SmNbO4 [C2/c] | r2SCAN meta-GGA (remark: 4f moments left out) | magnetic moment per atom 0.00 μB per atom
Ni9ZnSi2 [P4/mmm, No. 123] | DFT (PBEsol) | DOS within ~0.4 eV of EF 1.027 states/eV per atom
zinc selenide [R3m, No. 160] | r2SCAN meta-GGA (remark: signs depend on the cell's orientation) | frequency-doubling coefficient d33 25.8 pm/V | frequency-doubling coefficient d31 -12.1 pm/V | frequency-doubling coefficient d22 -6.33 pm/V
K3PrTb2Te6 [C2/m, No. 12] | r²SCAN+rVV10 | Tb–Te nearest-neighbor distance 3.11 Å | Pr–Te nearest-neighbor distance 3.19 Å | K–Te nearest-neighbor distance 3.44 Å
Sc6MoO12 [R-3, No. 148], Sc self-interstitial (Sc_i) | DD-RSH-CAM (remark: further charges may be stable) | (3+/2+) defect level above the top of the valence band 3.34 eV | (3+/2+) defect level below the bottom of the conduction band 1.31 eV
B-type terbium disilicate | HSE06 hybrid DFT (remark: 4f levels left out) | calculated smallest direct gap 6.59 eV
CaC2-type barium peroxide, r2SCAN+rVV10 optimized structure | r2SCAN meta-GGA | optical dielectric constant 3.38
Y6BiSe4 [Cmcm] | HSE06 hybrid DFT | calculated bandgap 0.00 eV
ordered Cu4Te0.5S2.5 [F-43m, No. 216] | r2SCAN meta-GGA | N(EF) including spin-orbit coupling 0.29 per eV per atom
K2FeGeO4 [Pca21, No. 29] | r²SCAN+U (remark: the magnetic order is undecided) | maximum atomic magnetic moment μ_max 3.32 μB | magnetic polarization J 0.00 T | energy of the lowest non-ferromagnetic order relative to the ferromagnetic state 0.0 meV per magnetic atom
ZrNb2VN4 [P2/m], spins ferromagnetic | AM05 | DOS within ~0.4 eV of EF 0.588 states/eV per atom | spin polarisation near the Fermi level 19.53 % | max. atomic spin moment ms 0.926 μB
anti-CdI2-type dititanium oxide [P-3m1, No. 164], +1.5% shear deformation between [11-20] and [1-100] | PET-OMat-S (machine-learned potential) | strain energy per atom 0.830 meV per atom | shear component of the stress tensor 1.514 GPa
Sc2GaVO6 [Ibca] | r²SCAN+U | maximum atomic magnetic moment μ_max 1.52 μB | magnetic polarization J 0.00 T | energy of the lowest non-ferromagnetic order relative to the ferromagnetic state -5 meV per magnetic atom
(ClF)(Cl2)2 [Cm, No. 8] | r²SCAN+rVV10 | E_form -0.27 eV atom⁻¹
AgMgPuCl6 [P-31c, No. 163] | r²SCAN+U | magnetic moment per atom 0.56 μB per atom
V0.75Al1.25O3 [C2/c], random alloy | HSE06 hybrid DFT | calculated bandgap 2.76 eV
Ba3GaSb [C2/m, No. 12] | r2SCAN meta-GGA | average Ga spin magnetic moment within the atomic sphere 0.08 μB
Mg3RhBi [Pmma] | r2SCAN meta-GGA | V/N 21.7 Å³ per atom
Ag2SnSe2S [Cmc21, No. 36] | r²SCAN + spin-orbit coupling (remark: The undoped crystal's own electrons and holes change the coefficient by 10 μV/K or more up to 10¹⁸ per cm³ at 300 K, up to 10¹⁹ at 600 K and up to 10²⁰ at 900 K, and the second set's often at heavier doping and lower temperature too. Those values, of which some even have their sign reversed, hang on the gap, and on giving electrons and holes the same relaxation time. r2SCAN usually makes a gap too narrow. HSE06 gives these bands a gap of 0.80 eV) | intrinsic Seebeck coefficient at 300 K -350 μV/K | intrinsic Seebeck coefficient at 600 K -177 μV/K | intrinsic Seebeck coefficient at 900 K -128 μV/K
Al2Si2O7 [C2/c, No. 15] | HSE06 hybrid DFT | magnetic moment per atom 0.00 μB per atom
ordered Cs0.5Li3.5P2O7 [P-1, No. 2] | r2SCAN meta-GGA | linear pressure coefficient of Eg 86.7 meV/GPa | calculated dE_g/d ln V -4.81 eV | calculated change in the smallest direct energy gap per unit volumetric strain -4.90 eV | inverse volume compressibility 55.5 GPa
La3Ir2Si4 [C2/m] | r2SCAN meta-GGA | volume-normalised absorption cross-section of a small spherical particle in water over 400–700 nm 15 μm²/μm³ | volume-normalised absorption cross-section of a small spherical particle in water over 700–1350 nm 6.3 μm²/μm³
Ba2CoN2 [C2/m] | r2SCAN meta-GGA | CBM effective mass 0.95 mₑ
In8SnBi2 [Immm, No. 71] | r2SCAN meta-GGA | density of states at the Fermi level 0.39 per eV per atom